Calculations on Pt3Ti (P6_3/mmc) with r²SCAN yield a formation energy per atom of -0.91 eV/atom. With r2SCAN+rVV10, we obtain for SnLa4AsSe2 (P2/m) a density of states at the Fermi energy including spin-orbit interaction of 0.31 per eV per atom. Calculations on Zn2Mn6CN (Fm-3m) with PBEsol (remark: doubtful: two programs disagree under PBEsol) yield a total magnetic moment per atom of 0.86 Bohr magnetons per atom. Calculations on ZnIn2Te4 (P-42m) with r2SCAN and r2SCAN+rVV10 yield a largest component of the Pockels tensor of 6.66 pm/V, a maximum n³r of 174 pm/V and a highest n³r normalized by the relative permittivity in the field direction of 14.6 pm/V. With r²SCAN, we obtain for Co 2p in CoK6Se4 (P6_3mc) (reference: CoTe2, in space group 164) a core-level binding energy shift due to initial-state effects of -0.06 eV. With r2SCANh, we obtain for RuTiGa14Bi8O36 (P2) an average volume per atom of 13.0 Å³/atom. Calculations on IrLiCs2F6 (Fm-3m) with r²SCAN yield a calculated minimum direct band gap with spin-orbit coupling of 2.48 eV. With r²SCAN, we obtain for CoRu5Mn2 (P3m1) a formation energy per atom of 0.06 eV/atom. With r2SCAN+rVV10 with HSE06 band edges, we obtain for an In atom occupying a Sb lattice site in orthorhombic diantimony triselenide (4c site (0.36, 0.25, 0.96), most favorable growth conditions for this defect) (remark: further charges may be stable) a formation energy with the Fermi level at midgap of 0.49 eV. With r2SCAN+rVV10, we obtain for kusachiite (bismuth cuprate) a mass density of 8.78 g/cc, an energy relative to competing phases of -25 meV atom⁻¹ and an energy of cohesion of 4.16 eV/atom. In experiments on it, the density is 8.56 g/cm³. Calculations on ZrTi3Fe2As3 (Amm2) with r²SCAN yield a mass density of 6.890 g/cc, a mean nearest-neighbour distance of 2.511 angstrom, a lattice parameter a of 3.526 angstrom, a lattice constant b of 11.63 angstrom, a c-axis lattice parameter of 6.715 angstrom and a mean bond length at the Ti site for 11-fold coordination of 2.809 angstrom. With HSE06, we obtain for C4H6CdClN3O3S (P-1) a calculated monolayer band gap of 5.65 eV. With HSE06, we obtain for cadmium silicon diphosphide (Pca2_1) a calculated band gap of 2.22 eV. When CdSiP2 (chalcopyrite, I-42d) is measured, the band gap is 2.1 eV (77 K, pseudodirect). Calculations on Ru2SrBa3O9 (P-3m1) with r²SCAN yield a hull distance of 0.0 meV atom⁻¹, an energy of cohesion of 5.39 eV/atom and a mass density of 6.35 g/cc. With r2SCAN+SOC, we obtain for CeAsO4F (Pnma) an electrical conductivity per relaxation time σ/τ of the undoped material at 900 K of 0.00020 ×10¹⁸ per Ω m s. Calculations on Zn4ZrLa (P6/mmm) with r²SCAN yield a calculated band gap of 0.00 eV. With r²SCAN, we obtain for SrBa2F8 (C2/m) a spacing between the uppermost valence band and the next one of like spin of 0.00 eV. With PBEsol, we obtain for InGa2Al2P5 (Cm) a calculated band gap of 1.39 eV. With HSE06, we obtain for Ga2Ag2GeO6 (C2/m) a Γ-point frequency of the computational cell's topmost phonon branch of 678.5 cm-1. Calculations on Cs2SiBr6 (Fm-3m) with r2SCAN+rVV10 shifted to the HSE06 gap yield a direct optical absorption coefficient α at λ = 589 nm of 0.00 per μm and a η_max of an ideal 0.5 μm thick solar cell (direct transitions only) of 2.2 %. Calculations on monoclinic ilvaite CaFe3Si2O9H with r2SCAN+U shifted to the HSE06 gap yield a calculated offset of the absorption onset above the band gap of 0.00 eV, a lowest photon energy with direct absorption coefficient α_dir ≥ 10 μm⁻¹ of 1.67 eV and a η_max of an ideal 0.5 μm thick solar cell (direct transitions only) of 22.3 %. Calculations on HgAg2GeS4 (Pc) with r²SCAN (remark: signs depend on the cell's orientation) yield a piezoelectric tensor component e31 of 0.02 C/m², a piezoelectric tensor component e32 of -0.03 C/m², a piezoelectric tensor component e33 of 0.01 C/m² and a piezoelectric tensor component e35 of 0.22 C/m². Calculations on Au5Y4Ca (P4/mmm) with r²SCAN yield a σ_abs/V for a small spherical nanoparticle in water at λ = 400–700 nm of 33 μm²/μm³ and a σ_abs/V for a small spherical nanoparticle in water at λ = 700–1350 nm of 5.6 μm²/μm³. With r2SCAN+rVV10, we obtain for AlInAs2(100) [zincblende (110)] with a lead fluoride (110) overlayer a W_sep of 1.38 J/m^2, a smallest cross-interface atomic separation of 1.74 angstrom and an interface dipole potential of -1.50 eV. With r2SCAN+rVV10, we obtain for C13H14N2O3 (P2_1) a hull distance of 222 meV atom⁻¹, an energy of cohesion of 4.91 eV/atom and a mass density of 1.37 g/cc. Calculations on Cu2TmSi2 (I4/mmm) with r²SCAN yield a formation energy per atom of -0.62 eV/atom. Calculations on the (0001) TaY2C2 surface (P-3m1) with r2SCAN+D4 yield a specific surface energy of 1.06 J/m^2. Calculations on the (100) Zr4Sb3 surface (I-43d) with r²SCAN yield a specific surface energy of 1.19 J/m^2. With r²SCAN, we obtain for SrMg3P4O14 (P2_1/c) (T = 300 K) a frequency at 50% cumulative lattice thermal conductivity of 67 cm-1 and a frequency at 90% cumulative lattice thermal conductivity of 201 cm-1. Calculations on P on In's site next to Se on P's site in zinc-blende InP (F-43m) with HSE06 yield a pair binding energy (positive = bound) for Fermi energy at the valence band edge of -1.07 eV, a pair binding energy (positive = bound) for Fermi energy at mid-gap of 0.10 eV, a pair binding energy (positive = bound) for Fermi energy at the conduction band edge of 0.82 eV and a pair binding energy (positive = bound) for neutral pair from neutral constituents of 0.82 eV. With r2SCAN+D3(BJ)-ATM, we obtain for TiRb2F5 (Immm) a largest local spin magnetic moment μ_spin of 0.779 Bohr magnetons. With r²SCAN, we obtain for a neutral vacancy on the P sublattice in CuTlPO4 (C2/c) (under phosphorus-rich conditions) a ΔEf of 11.08 eV.